DFT results

r2SCAN+rVV10 run on H5As3O10 [P-1] finished: hole mass (at 10° from a) = 4.6 m_e, hole mass (at 7° from [01−1]) = 14 m_e, hole mass (at 19° from [111]) = 28 m_e
r²SCAN run on rhombohedral InScO₃ [R3̄, no. 148] finished: hole mass (in the ab plane) = 2.5 m_e, hole mass (along c) = 2.6 m_e
r2SCAN+rVV10 run on FrRb2Au3P2 [R-3m] finished: hole mass (in the ab plane) = 0.84 m_e, hole mass (along c) = 0.64 m_e
r²SCAN run on Pa2S5 [C2/c] finished: hole mass (at 6° from the normal to the bc plane) = 0.19 m_e, hole mass (at 6° from c) = 0.58 m_e, hole mass (along b) = 0.67 m_e
r²SCAN run on orthorhombic CuCaO₂ [Cmcm, no. 63] finished: hole mass (along c) = 0.32 m_e, hole mass (along b) = 3.3 m_e, hole mass (along a) = 41 m_e
r2SCAN+U run on rhombohedral IrNi₂MgO₆ [R3, no. 146] finished: hole mass (in the ab plane) = 4.4 m_e, hole mass (along c) = 1.2 m_e
r2SCAN+rVV10 run on monoclinic C₄H₁₄CdCl₂N₂O₅S [P2₁, no. 4] finished: hole mass (along b) = 1.6 m_e
r²SCAN run on tetragonal U₂BaO₇ [I4₁/amd, no. 141] finished: hole mass (in the ab plane) = 4.6 m_e, hole mass (along c) = 39 m_e
r²SCAN run on hexagonal Ti₃La₂O₉ [P6₃/m, no. 176] finished: hole mass (in the ab plane) = 5.0 m_e, hole mass (along c) = 2.7 m_e
r²SCAN run on tetragonal RuMgLaRaO₆ [I4̄, no. 82] finished: hole mass (in the ab plane) = 5.0 m_e, hole mass (along c) = 3.7 m_e
r2SCAN+rVV10 run on orthorhombic InMgLaSe₃ [Cmcm, no. 63] finished: hole mass (along a) = 0.41 m_e, hole mass (along c) = 0.75 m_e, hole mass (along b) = 1.7 m_e
r2SCAN+U run on TlTiF4 [C2/c] finished: hole mass (along c) = 11 m_e, hole mass (along b) = 33 m_e
r²SCAN run on trigonal MnZn₄S₅ [P3m1, no. 156] finished: hole mass (in the ab plane) = 1.0 m_e
r2SCAN+U run on triclinic Ce₃Na₂Br₈ [P1, no. 1] finished: hole mass (along a) = 0.84 m_e, hole mass (at 11° from [01−1]) = 13 m_e, hole mass (at 10° from [011]) = 34 m_e
r2SCAN+U run on MgV8(PO4)12 [P1] finished: hole mass (at 3° from a) = 11 m_e, hole mass (at 3° from b) = 28 m_e
r2SCAN+U run on orthorhombic PuFeY₂O₈ [Cmmm, no. 65] finished: hole mass (along a) = 1.8 m_e, hole mass (along c) = 3.9 m_e, hole mass (along b) = 14 m_e